DFT results

## MgCoRuSn in #216
r²SCAN results
maximum spin moment within an atomic sphere: 1.26 μB

## TiFe6Sn6 in #191
r²SCAN results
maximum spin moment within an atomic sphere: 2.69 μB
energy change from the most favourable altermagnetic order to the most favourable competing order: -305 meV per magnetic atom

## Sc6In5Al in Cmmm
r²SCAN results
maximum spin moment within an atomic sphere: 0.38 μB

## Hf4Co2Ga5 in #10
r²SCAN results
maximum spin moment within an atomic sphere: 0.84 μB

## Mn2IrGe in P4/mmm
r²SCAN results
maximum spin moment within an atomic sphere: 3.69 μB
energy change from the most favourable altermagnetic order to the most favourable competing order: -110 meV per magnetic atom

## Ba4Cu3TiO9 in #223
r2SCAN+U results
maximum spin moment within an atomic sphere: 0.57 μB
splitting between spin-up and spin-down bands averaged over the top 1 eV of filled states: 0.016 eV
average spin splitting within 1 eV above the conduction band minimum: 0.023 eV
energy change from the most favourable altermagnetic order to the most favourable competing order: 19 meV per magnetic atom

## BaIrO2 in #63
r²SCAN results
maximum spin moment within an atomic sphere: 0.18 μB

## NiFeSnO4 in Imma
r2SCAN+U results
maximum spin moment within an atomic sphere: 3.33 μB
energy change from the most favourable altermagnetic order to the most favourable competing order: -13 meV per magnetic atom